Q: What does DFT-r2SCAN give for K2AuHF6 (P-1)?
A: The conventional cell volume (10 atoms) is 167.9 Å³.

Task: estimate the r²SCAN+rVV10 result for 2H-TaS2.
Answer: conventional cell volume (Z = 2) 117.0 Å³

Q: What does r²SCAN+U give for Ca2CrO4 (Pna21)?
A: The conventional cell volume (Z = 8) is 714.6 Å³.

Task: estimate the PET-OMat-S (machine-learned potential) result for Hg3AuCa (I4mm).
Answer: conventional cell volume (10 atoms) 259.5 Å³ and volume per atom 25.95 Å³

Q: What does r²SCAN+rVV10 give for SnAsP (Pbam)?
A: The conventional cell volume is 605.8 Å³ and the number of atoms in the cell is 24.

Task: estimate the DFT-r2SCAN result for hexagonal Mg2Ni (P6222).
Answer: conventional cell volume (18 atoms) 299.8 Å³

Q: What does HSEsol give for VTl3S4 (I-43m)?
A: The conventional cell volume is 416.8 Å³ and the number of atoms in the cell is 16.

Task: estimate the MACE-MPA-0 (machine-learned potential) result for RuNi3GeSi3 (R3).
Answer: conventional cell volume (hexagonal axes) 290.5 Å³ and number of formula units Z 3

Task: estimate the DFT-r2SCAN result for Ni10ZrSc (Pmmm).
Answer: conventional cell volume (Z = 1) 149.9 Å³

Q: What does r²SCAN+rVV10 give for MgCa5Br12 (C2/m)?
A: The conventional cell volume (36 atoms) is 1123 Å³.

Q: What does PET-MAD-S 1.6+D3(BJ) (machine-learned potential) give for YLiI2Br2 (P2/m)?
A: The conventional cell volume is 197.2 Å³ and the number of formula units Z is 1.

Q: What does PBE0 give for AlCa2O3Cl (P4/nmm)?
A: The conventional cell volume (Z = 2) is 199.8 Å³ and the volume per atom is 14.27 Å³.

Q: What does DFT-r2SCAN give for Ga2NbO5 (Cc)?
A: The conventional cell volume is 1510 Å³ and the number of atoms in the cell is 128.

Task: estimate the DFT-r2SCAN result for InAg3Ba2 (Cm).
Answer: conventional cell volume (12 atoms) 350.5 Å³

Q: What does DFT-r2SCAN give for Cu2CdSnTeS3 (Cm)?
A: The conventional cell volume is 371.8 Å³ and the number of formula units Z is 2.

Task: estimate the DFT-r2SCAN result for Ca3Mg6SnGeSi3 (P63).
Answer: conventional cell volume 632.2 Å³ and number of atoms in the cell 28

Q: What does DFT-HSE06 give for Mo3Mn2O8 (P63mc)?
A: The conventional cell volume is 296.7 Å³ and the number of atoms in the cell is 26.

Task: estimate the DFT-r2SCAN result for Zr3CrSc3MgN8 (Pmmm).
Answer: conventional cell volume (Z = 1) 180.5 Å³

Task: estimate the r²SCAN+rVV10 result for VPt2Se5Te (P3m1).
Answer: conventional cell volume 197.2 Å³, number of formula units Z 1 and volume per atom 21.92 Å³

Q: What does SevenNet-l3i5 (machine-learned potential) give for Co5MoWTi (Amm2)?
A: The conventional cell volume is 197.7 Å³, the number of atoms in the cell is 16 and the volume per atom is 12.35 Å³.

Q: What does DFT-PBEsol give for monoclinic Co2NiSe4 (C2/m)?
A: The conventional cell volume (Z = 2) is 218.8 Å³.

Q: What does MACE-MPA-0 (machine-learned potential) give for WZn3N4 (Pm)?
A: The conventional cell volume is 102.7 Å³ and the number of formula units Z is 1.

Q: What does DFT-r2SCAN give for Sb2S3 (R-3c)?
A: The conventional cell volume (hexagonal axes) is 843.8 Å³ and the number of formula units Z is 6.

Task: estimate the optB88-vdW result for SnZn5Se5Te (P3m1).
Answer: conventional cell volume (12 atoms) 306.7 Å³

Task: estimate the DFT-PBEsol result for In2Ag3 (P-3m1).
Answer: conventional cell volume 102.4 Å³ and number of formula units Z 1

Q: What does HSE12 give for Ga3HfCo4 (Im-3m) (remark: doubtful)?
A: The conventional cell volume is 229.0 Å³, the number of formula units Z is 2 and the volume per atom is 14.31 Å³.

Task: estimate the r²SCAN+SOC result for K4Au4Se3S (Pm).
Answer: conventional cell volume 389.1 Å³ and number of atoms in the cell 12

Q: What does rSCAN give for CuCoY2C (P4/mmm)?
A: The conventional cell volume (Z = 1) is 86.96 Å³.

Q: What does DFT-r2SCAN give for Ta2N (P-3m1)?
A: The conventional cell volume is 40.02 Å³ and the number of atoms in the cell is 3.

Task: estimate the PET-OMat-S (machine-learned potential) result for Tl5ScLu4 (P4/mmm) (remark: doubtful: it relaxed to a cell whose proportions differ from the given one's by over 8%).
Answer: conventional cell volume (Z = 1) 255.3 Å³

Task: estimate the DFT-HSE06 result for Li3BrF6 (Cm).
Answer: conventional cell volume 236.4 Å³, number of atoms in the cell 20 and volume per atom 11.82 Å³

Q: What does DFT-r2SCAN give for wurtzite-derived Mg2SbN3 (Cmc21)?
A: The conventional cell volume is 324.0 Å³ and the number of atoms in the cell is 24.